| Compound | Symmetry | Method | Result |
|---|---|---|---|
| hexagonal Cs2TeF6 | P6_3mc | r2SCAN+rVV10 | volume of the conventional unit cell 369.2 Å³; number of atoms in the cell 18 |
| monoclinic Cu2ZnSnSe3Te | Cm | DFT-HSE06 | unit cell volume 396.2 Å³; number of formula units Z 2 |
| hexagonal V4SnC2Se | P-6m2 | DFT-r2SCAN | unit cell volume 102.9 Å³; number of atoms in the cell 8 |
| rhombohedral Tl12CuIn13Se26 | R3 | DFT-r2SCAN | unit cell volume (hexagonal axes, Z = 3) 4267 Å³ |
| CaCu5-type YNi5 | - | DFT-r2SCAN | volume of the conventional unit cell 79.50 Å³; number of atoms in the cell 6; volume per atom 13.25 Å³ |
| TiO | P-62m | r2SCAN+U | volume of the unit cell (6 atoms) 62.88 Å³ |
| cubic LiPt3 | Pm-3m | DFT-r2SCAN | unit-cell volume (Z = 1) 57.10 Å³ |
| monoclinic ordered WS1.75Se0.25 | Cm | GFN1-xTB (tight binding) | volume of the conventional unit cell 414.3 Å³; number of atoms in the cell 24 |
| trigonal Co2AlSi2 | P-3m1 | r2SCAN+rVV10 | unit cell volume (5 atoms) 59.88 Å³ |
| trigonal Ba3NbSn2O9 | P-3m1 | DFT-HSE06 | conventional cell volume (15 atoms) 218.0 Å³; volume per atom 14.53 Å³ |
| Nb2AlMo | Fm-3m | SevenNet-l3i5 (machine-learned potential) | unit-cell volume 268.8 Å³; number of atoms in the cell 16; volume per atom 16.80 Å³ |
| Rb2NbSeBr4Cl | I4mm | PET-MAD-S 1.6 (machine-learned potential) | unit cell volume 573.8 Å³; number of atoms in the cell 18 |
| AuCdVF6 | P-31c | PBE+U | unit cell volume 270.0 Å³; number of formula units Z 2; volume per atom 15.00 Å³ |
| YbO | Fm-3m | DFT-r2SCAN | cell volume V 108.6 Å³; number of formula units Z 4; volume per atom 13.57 Å³ |
| trigonal SnWS2TeSe | P3m1 | rVV10 | cell volume V (Z = 1) 141.6 Å³ |
| Tutton's salt Rb2Cr(SO4)2·6H2O | - | r2SCAN+U | unit cell volume 698.7 Å³; number of atoms in the cell 62 |
| trigonal TaVSiC3 | P3m1 | DFT-HSE06 | cell volume 70.73 Å³; number of atoms in the cell 6 |
| zinc-blende MnN | F-43m | BEEF-vdW | volume of the unit cell (Z = 4) 78.18 Å³ |
| triclinic CsRb2MnF6 | P-1 | PBE+U | unit-cell volume 208.8 Å³; number of atoms in the cell 10; volume per atom 20.88 Å³ |
| ZrRuIrSi2 | I-4m2 | DFT (LDA) | volume of the conventional unit cell (10 atoms) 150.4 Å³ |
| In3As2Sb | Pmn21 | DFT-PBEsol | cell volume (Z = 2) 362.8 Å³; volume per atom 30.23 Å³ |
| L10 FePt | P4/mmm | PET-OMat-S (machine-learned potential) | volume of the unit cell (Z = 1) 26.01 Å³; volume per atom 13.01 Å³ |
| tetragonal U2SbN2 | I4/mmm | PET-OMat-S (machine-learned potential) | conventional cell volume (Z = 2) 185.0 Å³; volume per atom 18.50 Å³ |
| rhombohedral ScYO3 | R32 | MACE-MPA-0 (machine-learned potential) | unit-cell volume (hexagonal axes) 403.1 Å³; number of atoms in the cell 30; volume per atom 13.44 Å³ |
| SrHgSiS4 | Ama2 | r2SCAN+rVV10 | unit cell volume 667.2 Å³; number of formula units Z 4; volume per atom 23.83 Å³ |
| orthorhombic SnSe | Cmcm | r2SCAN+rVV10 | volume of the unit cell 436.0 Å³; number of atoms in the cell 16 |
| tetragonal YAu2Ga2 | I4/mmm | DFT-r2SCAN | cell volume 195.7 Å³; number of formula units Z 2; volume per atom 19.57 Å³ |
| rhombohedral Rb12PaO7 | R-3 | r2SCAN+rVV10 | unit cell volume (hexagonal axes) 2197 Å³; number of formula units Z 3; volume per atom 36.62 Å³ |
| cubic Ba4N3F | Pm-3m | DFT (LDA) | volume of the unit cell (Z = 1) 168.9 Å³ |
| SrB6 | Pm-3m | DFT-r2SCAN | cell volume V 73.50 Å³; number of atoms in the cell 7 |
| Ni5O4(AsO4)2 | C2/m | DFT-r2SCAN | cell volume V 400.1 Å³; number of formula units Z 2; volume per atom 10.53 Å³ |
| hexagonal YFe2Co3 | P6/mmm | DFT-r2SCAN | unit cell volume 84.90 Å³; number of atoms in the cell 6 |